First-principles data

WMo2Tc3Al (space group P4_2/mmc) was studied in r2SCAN, where its magnetic moment equals 0.00 μB/formula unit.

Within r²SCAN+rVV10, CsSnSb (space group Imm2) is found to have a magnetic moment of 0.00 μB/formula unit.

Ti2Nb3MoC6 (space group C2/m) was studied in r2SCAN, where its magnetic moment equals 0.00 μB/formula unit.

Within r2SCAN, AgSn2P (space group R-3m) is found to have a magnetic moment of 0.00 μB/formula unit.

Within r2SCAN, Li4RuH5 (space group I4/m) is found to have a magnetic moment of 0.00 μB/formula unit.

TaRh6In5 (space group Cmmm) was studied in r2SCAN, where its magnetic moment equals 0.00 μB/formula unit.

WMn2Ga (space group P4/mmm) was studied in PBEsol (remark: another spin order may be lower), where its magnetic moment equals 0.53 μB/formula unit.

CuZnSeCl (space group Pmmn) was studied in HSE06+D3, where its magnetic moment equals 0.00 μB/formula unit.